- substitutional Pt on the Ni site at the NiSi(212)/Si(001) interface, 0.56×10¹⁴ per cm²: r2SCAN meta-GGA (remark: the contact is strongly strained; an idealized interface; this method failed its lab check) segregation energy (from the interior of NiSi) -0.23 eV
- antimony replacing silicon at the interface between CoSi2(001) and Si(001), with half a layer of cobalt, 1.69×10¹⁴ per cm²: HSE06 hybrid DFT (remark: the contact is strongly strained; the reference site may not be converged; an idealized interface; the same calculation in r2SCAN failed its lab check) segregation energy (from the interior of Si) -1.03 eV, segregation energy (from the interior of CoSi2) -1.18 eV, partition energy (inside CoSi2 less inside Si) 0.16 eV
- Si-site P at the interface of TiSi2(311) (C54 structure) with silicon (111), 0.43×10¹⁴ per cm²: r2SCAN meta-GGA (remark: the contact is strongly strained; the reference site may not be converged; an idealized interface; this method failed its lab check) segregation energy (from the interior of Si) -0.88 eV, segregation energy (from the interior of C54-TiSi2) -0.24 eV
- Zn in place of Ge at the interface of GaAs on Ge(110), 1.46×10¹⁴ per cm²: HSE06 hybrid DFT segregation energy (from the interior of Ge) -0.19 eV
- interstitial fluorine atom at the interface of In0.5Al0.5P grown on (001)-oriented In0.5Ga0.5P, 1.55×10¹⁴ per cm²: r2SCAN meta-GGA segregation energy (from the interior of In0.5Ga0.5P) -0.63 eV, segregation energy (from the interior of In0.5Al0.5P) -0.06 eV, partition energy (inside In0.5Al0.5P less inside In0.5Ga0.5P) -0.57 eV
- Si(001)/NiSi(212) heterointerface with B atoms occupying Si sites, 0.56×10¹⁴ per cm²: r2SCAN meta-GGA (remark: the contact is strongly strained; an idealized interface; this method failed its lab check) segregation energy (from the interior of Si) -0.39 eV, segregation energy (from the interior of NiSi) -0.92 eV
- Se in place of As or P at the interface of In0.5Ga0.5As on InP(001), 1.43×10¹⁴ per cm²: r2SCAN meta-GGA segregation energy (from the interior of InP) -0.06 eV, segregation energy (from the interior of In0.5Ga0.5As) 0.00 eV, partition energy (inside In0.5Ga0.5As less inside InP) -0.06 eV
- Sn-on-Al or Sn-on-Ga substitutional defect at the interface of AlN on (0001) GaN, 2.85×10¹⁴ per cm²: HSE06 hybrid DFT segregation energy (from the interior of GaN) 0.12 eV, segregation energy (from the interior of AlN) -0.28 eV, partition energy (inside AlN less inside GaN) 0.40 eV
- As substituting for Ge or Si at the NiSi0.5Ge0.5(10-1)/Si0.5Ge0.5(111) interface, 0.94×10¹⁴ per cm²: r2SCAN meta-GGA (remark: an idealized interface; this method failed its lab check) segregation energy (from the interior of Si0.5Ge0.5) -1.10 eV, segregation energy (from the interior of NiSi0.5Ge0.5) -0.69 eV, shift of the electron barrier (doped less clean) 0.01 eV
- Ge(001)/NiGe(010) heterointerface with C atoms occupying Ge sites, 1.55×10¹⁴ per cm²: r2SCAN meta-GGA (remark: an idealized interface; this method failed its lab check) segregation energy (from the interior of Ge) -0.82 eV, segregation energy (from the interior of NiGe) -0.99 eV, partition energy (inside NiGe less inside Ge) 0.17 eV